Simulation summary

LaSbTe [P4/nmm], gap: HSE06, wavelength: 365, period: 100, width: 30, height: 150 | Meep, on r2SCAN | 365 nm extinction ratio as a wire-grid polarizer 30.5 dB | WGP transmittance at 365 nm 65 %